{"formula": "CoIn2", "sg": "P-1", "case": "(11-1) surface, ending in In over Co", "xc": "DFT-r2SCAN", "mean of the two principal surface stresses (tension positive) [N/m]": 1.2}
{"formula": "As2 Hf1 O8 Sr1", "sg": "C2/m", "xc": "DFT-r2SCAN", "modulus of the hafnium nuclear quadrupole coupling e²Qq/h [MHz]": 1453, "highest pure quadrupole resonance frequency of hafnium [MHz]": 308, "electric field gradient Vzz at As [×10²¹ V/m²]": -7.95, "electric field gradient asymmetry η at the arsenic nucleus": 0.07, "modulus of the arsenic nuclear quadrupole coupling e²Qq/h [MHz]": 59.8, "highest pure quadrupole resonance frequency of arsenic [MHz]": 29.9}